Q: What does HISS give for BaCu2Bi2 [P4/nmm, tetragonal]?
A: The V/N is 25.7 Å^3/atom.

Task: estimate the HSE06 result for La2YC3O9F3 [Amm2, orthorhombic].
Answer: computed bandgap energy 6.59 eV

Q: What does HSE12s give for ordered Hf2Fe2CuRhAl0.5In1.5 [Fmm2, orthorhombic] (under biaxial strain of +0.5% in the (001) plane)?
A: The net spin moment is 0.34 μB per atom.

Q: What does r2SCAN give for the TaMnAl(130) surface [Cmcm, orthorhombic]?
A: The γ_surf is 2.33 J m⁻².

Q: What does HSE06 give for Na2BiInS4 [P2/m, monoclinic]?
A: The computed bandgap energy is 1.89 eV.

Task: estimate the r2SCAN+rVV10 result for Rb2Hg2UBr6 [C2/m].
Answer: computed minimum direct energy gap 1.08 eV

Task: estimate the r2SCAN result for Au4Al [I4/m].
Answer: plasma frequency ωp 7.54 eV, rms electron group velocity at EF 12.2 ×10⁵ m/s, resistivity–mean free path product (ρλ) 10.9 ×10⁻¹⁶ Ω m², lowest free-carrier plasma energy 7.26 eV, ωp,max 8.07 eV and resistivity–mean free path product along the best axis 9.42 ×10⁻¹⁶ Ω m²

Task: estimate the r2SCAN result for Ba4ZrO6 [R-3c, rhombohedral] (T = 600 K).
Answer: median mean free path of heat-carrying phonons 5.1 nm, median speed of heat-carrying phonons 2.2 km s⁻¹ and κ-weighted median phonon relaxation time 2.7 ps